Within DFT (PBEsol), Ti$_2$MoC (C2/m) is found to have a lowest optical phonon at the zone centre (negative if imaginary) of 120.7 cm⁻¹. Within DFT (r2SCAN), Sc$_2$MgZn$_{16}$ (R3m) is found to have a permittivity at 633 nm (ε1) of 2.5 and a permittivity at 633 nm (ε2) of 28. Within DFT (r2SCAN), CuHg$_2$InS$_4$ (Pmn2$_1$) is found to have a rms displacement along one axis at 0 K (Cu) of 0.055 Å, a rms displacement along one axis at 0 K (Hg) of 0.046 Å, a rms displacement along one axis at 0 K (In) of 0.042 Å and a rms displacement along one axis at 0 K (S) of 0.053 Å. Within DFT (r2SCAN), CaNi (R-3m) is found to have a calculated band gap of 0.00 eV.